Simulation summary

[HSE06+SOC] SrGa2Te4 [I422], holes in the valence band: Seebeck coefficient (1e+18 cm⁻³ doping, 900 K) = 322 μV K⁻¹, Seebeck coefficient (1e+19 cm⁻³ doping, 900 K) = 406 μV K⁻¹, Seebeck coefficient (1e+20 cm⁻³ doping, 900 K) = 229 μV K⁻¹, Seebeck coefficient (1e+21 cm⁻³ doping, 900 K) = 105 μV K⁻¹